Task: estimate the r2SCAN meta-GGA result for the (10-11) surface of Y2Fe14Co3 (R-3m).
Answer: vacuum work function 3.8 eV

Task: estimate the r2SCAN meta-GGA result for a (0001)-oriented surface of CaLa$_{5}$In$_{3}$ (P$\bar{6}$2m) (outermost layer 2 La, subsurface La$_{3}$In$_{3}$).
Answer: vacuum work function 2.3 eV